{"compound": "Y3TaO7", "space_group": "C222_1, no. 20", "method": "DFT (LDA)", "unit cell volume [Å³]": 561.6, "number of atoms in the cell": 44}
{"compound": "SrZnO2", "space_group": "P-4m2, no. 115", "method": "DFT-r2SCAN", "unit cell volume [Å³]": 55.88, "number of formula units Z": 1}
{"compound": "YNb4N6", "space_group": "Cmcm, no. 63", "method": "DFT-r2SCAN", "cell volume V (Z = 4) [Å³]": 499.4}
{"compound": "Mg3HgTe4", "space_group": "P-43m, no. 215", "method": "DFT-PBEsol", "unit cell volume [Å³]": 269.5, "number of formula units Z": 1}
{"compound": "BaBOF3", "space_group": "P4_12_12, no. 92", "method": "DFT-r2SCAN", "volume of the conventional unit cell [Å³]": 611.0, "number of formula units Z": 8, "volume per atom [Å³]": 12.73}
{"compound": "CaGaGeH", "space_group": "P3m1, no. 156", "method": "DFT-PBE", "unit cell volume (Z = 1) [Å³]": 71.66, "volume per atom [Å³]": 17.91}
{"compound": "Li2PdH4", "space_group": "I4/mmm", "method": "DFT-r2SCAN", "cell volume V [Å³]": 131.9, "number of atoms in the cell": 14, "volume per atom [Å³]": 9.424}
{"compound": "AlN", "space_group": "Pa-3, no. 205", "method": "DFT-r2SCAN", "unit cell volume [Å³]": 160.0, "number of atoms in the cell": 16}
{"compound": "Na6PdI6Br2", "space_group": "Fm-3m, no. 225", "method": "r2SCAN+rVV10", "cell volume [Å³]": 1895, "number of formula units Z": 4}
{"compound": "Zr4CN", "space_group": "Cmmm, no. 65", "method": "r2SCAN+D3(BJ)-ATM", "cell volume V (Z = 2) [Å³]": 198.1}
{"compound": "MoRu7", "space_group": "P-6m2, no. 187", "method": "r2SCAN+D3(BJ)", "unit-cell volume [Å³]": 108.8, "number of formula units Z": 1, "volume per atom [Å³]": 13.60}
{"compound": "MgCd2HgSTe3", "space_group": "Pm, no. 6", "method": "DFT-PBEsol", "unit cell volume [Å³]": 252.2, "number of formula units Z": 1}
{"compound": "La2CrNi3As4", "space_group": "P-4m2, no. 115", "method": "DFT-r2SCAN", "unit cell volume [Å³]": 177.4, "number of atoms in the cell": 10}
{"compound": "Cu2TeI6", "space_group": "R-3, no. 148", "method": "HSE06+D3", "volume of the conventional unit cell (hexagonal axes) [Å³]": 994.5, "number of formula units Z": 3}
{"compound": "TiTaNb2C2", "space_group": "P3m1, no. 156", "method": "r2SCAN+rVV10", "unit cell volume (Z = 1) [Å³]": 82.82}
{"compound": "K2NaYb3S6", "space_group": "C2/m", "method": "HSE12", "volume of the unit cell (24 atoms) [Å³]": 599.9}